DFT-PBE gives LaRuSi (P4/nmm, tetragonal) a cell volume V of 129.9 Å³ and a number of atoms in the cell of 6.
hybrid DFT (HSE06) gives Bi12GeO20 (I23, cubic) a unit cell volume of 1066 Å³, a number of formula units Z of 2 and a volume per atom of 16.15 Å³.
hybrid DFT (HSE06) predicts that AuGaCl4 (I-4) has a conventional cell volume of 368.9 Å³ and a number of atoms in the cell of 12.
DFT (r2SCAN) gives NaNdO2 (I41/amd, tetragonal) a volume of the unit cell (16 atoms) of 247.0 Å³.
optPBE-vdW predicts that YZr3 (P63/mmc, hexagonal) has a conventional cell volume of 201.9 Å³ and a number of formula units Z of 2.
vdW-DF3-opt1 gives BaGaPd (P-6m2, hexagonal) a unit cell volume of 78.38 Å³ and a number of formula units Z of 1.
DFT (r2SCAN) predicts that Mo3S3Tl (P63/m, hexagonal) has a unit cell volume (14 atoms) of 298.8 Å³ and a volume per atom of 21.34 Å³.
revPBE+D3 gives wurtzite InN (P63mc) a unit cell volume (4 atoms) of 62.90 Å³.
r2SCAN+U+rVV10 predicts that scheelite-type EuMoO4 has a cell volume V (24 atoms) of 322.8 Å³.
DFT (LDA) gives Bi2PbS2Te2 (R-3m, rhombohedral) a cell volume V (hexagonal axes) of 606.0 Å³ and a number of atoms in the cell of 21.
DFT (r2SCAN) gives PtRu3Sc2 (R-3m, rhombohedral) a conventional cell volume (hexagonal axes) of 295.9 Å³ and a number of atoms in the cell of 18.
PET-OMat-S (machine-learned potential) predicts that AsIn5N2Sb2 (R3m, rhombohedral) has a unit cell volume (hexagonal axes) of 779.2 Å³ and a number of formula units Z of 3.
BLYP+D3(BJ) gives zinc-blende SZn (F-43m, cubic) a volume of the conventional unit cell (8 atoms) of 156.1 Å³.
DFT (r2SCAN) predicts that GaTi2V (P-6m2, hexagonal) has a unit-cell volume of 188.9 Å³, a number of atoms in the cell of 12 and a volume per atom of 15.74 Å³.
DFT (r2SCAN) gives C3CoSc2 (Amm2, orthorhombic) a cell volume V (Z = 4) of 261.4 Å³ and a volume per atom of 10.89 Å³.
DFT (r2SCAN) predicts that Cu3La8O16 (P1, triclinic) has a volume of the conventional unit cell of 368.0 Å³ and a number of formula units Z of 1.
r2SCAN+rVV10 predicts that CuLiNi4 (P2/m, monoclinic) has a cell volume (6 atoms) of 63.96 Å³.
PBE0 gives AlO28Si8Y7 (C2, monoclinic) a conventional cell volume (88 atoms) of 1097 Å³ and a volume per atom of 12.47 Å³.
WC gives cubic AsB a cell volume (8 atoms) of 111.6 Å³.
MACE-MPA-0+D3(BJ) (machine-learned potential) predicts that In3NaP4Sr (P-43m, cubic) has a volume of the conventional unit cell (9 atoms) of 246.6 Å³.
DFT (r2SCAN) gives NaCuO2 (Cmcm) a unit cell volume (Z = 4) of 206.2 Å³.
DFT (r2SCAN) predicts that Br4CsCu2Li (I222, orthorhombic) has a conventional cell volume of 516.9 Å³, a number of atoms in the cell of 16 and a volume per atom of 32.31 Å³.
hybrid DFT (HSE06) predicts that AgIn4LaS8 (R3m, rhombohedral) has a conventional cell volume (hexagonal axes, 42 atoms) of 1024 Å³.
DFT-PBE predicts that AlO8Si2Ta (I-4m2, tetragonal) has a unit cell volume (Z = 2) of 241.1 Å³ and a volume per atom of 10.05 Å³.
hybrid DFT (HSE06) predicts that LaO4Ta (Cmc21, orthorhombic) has a conventional cell volume (24 atoms) of 328.6 Å³ and a volume per atom of 13.69 Å³.
DFT (r2SCAN) gives Mn2S3 (C2/m) a volume of the conventional unit cell of 372.4 Å³ and a number of formula units Z of 4.
r2SCAN+U+rVV10 predicts that MnV3O2(OH)9·H2O (P1, triclinic) has a volume of the conventional unit cell of 211.7 Å³ and a number of formula units Z of 1.
GFN1-xTB (tight binding) predicts that AlGaP2 (R3m, rhombohedral) has a unit cell volume (hexagonal axes) of 526.3 Å³, a number of formula units Z of 6 and a volume per atom of 21.93 Å³.
DFT-PBEsol gives HgMnSSe (Cm, monoclinic) a volume of the conventional unit cell of 194.9 Å³, a number of formula units Z of 2 and a volume per atom of 24.36 Å³.
DFT (r2SCAN) gives Ag2Pd5Zr (I4/mmm, tetragonal) a unit cell volume of 256.9 Å³, a number of formula units Z of 2 and a volume per atom of 16.06 Å³.
DFT-PBE gives AgLaOTe (P4/nmm, tetragonal) a conventional cell volume of 180.8 Å³ and a number of formula units Z of 2.
DFT (r2SCAN) predicts that Heusler Ag2LiSn has a cell volume (Z = 4) of 291.1 Å³.